Simulation summary

Crystal & Symmetry & System & Method & Remark & Result \\
\hline
Ba2S4Ti & P21/m, #11 & - & r2SCAN+rVV10 & - & elastic constant C46 -4.1 GPa \\
Br6Ge2Sn & C2/m, #12 & - & r2SCAN+rVV10 & - & density ρ 4.447 g/cm³; mean nearest-neighbour distance 2.818 Å; unit-cell edge length a 17.27 Å; b-axis lattice constant 4.078 Å; unit-cell parameter c 8.013 Å; angle between the a and c axes of the conventional cell 100.3 ° \\
amorphous SiO2/largely crystalline HfO2 with an oxide layer of Tb, at 10.9×10¹⁴ cations/cm² & - & - & DFT-r2SCAN & a learned potential made the glass; this method failed its lab check & change in threshold voltage -0.633 V; added stack thickness Δt 3.884 Å; energy per cation relative to the crystalline oxide -0.048 eV \\
Hf3Pd2In3 & P-62m & (10-10) surface, 6.4 Å film & DFT-PBEsol & - & average DOS within approximately ±0.2 eV of the Fermi level 0.973 states/eV per atom \\